Simulation summary

With GGA-PBEsol, we obtain for B3 aluminum antimonide a calculated Eg^dir of 1.461 eV. Experiment gives it a smallest direct gap of 2.22 eV (zincblende, 298 K, electroreflectance).

With r²SCAN, we obtain for Hf4Fe7Ge6 [Im-3m] a crystal density of 10.3 g/cc.

Calculations on CaLa3Y2Se6 [C2/m] with r²SCAN+rVV10 yield a lightness (L*) of 59, an a* (CIELAB colour) of 0.00, a CIE b* of 34 and a CIE 1976 a,b chroma of 34.

Calculations on an O dopant on an As site in monoclinic ordered BeGeAs₀.₅P₁.₅ [#5] (growth conditions giving the lowest defect formation energy) with r²SCAN with HSE06 band edges (remark: further charges may be stable) yield a formation energy E_f of the defect with charge +1 for a Fermi level at the top of the valence band of 3.46 eV, a formation energy E_f of the defect with charge 0 for a Fermi level at the top of the valence band of 3.81 eV and a formation energy E_f of the defect with charge -1 for a Fermi level at the top of the valence band of 4.69 eV.